RbInCl2F2 (space group #123)
functional: r²SCAN+rVV10
energy above hull: 19 meV/atom
cohesive energy: 3.70 eV/atom
density: 3.58 g/cm³

KLiNpBr5 (space group #15)
functional: r²SCAN+rVV10
energy above hull: 73 meV/atom
cohesive energy: 3.71 eV/atom
density: 4.16 g/cm³
formation energy with spin-orbit coupling: -1.819 eV/atom

Bi4V2O11 (space group P1)
functional: r²SCAN
energy above hull: 80 meV/atom
cohesive energy: 4.73 eV/atom
density: 6.20 g/cm³
formation energy with spin-orbit coupling: -1.697 eV/atom

Cs2KGa3F12 (space group R-3m)
functional: r²SCAN
energy above hull: 0.0 meV/atom
cohesive energy: 4.22 eV/atom
density: 4.23 g/cm³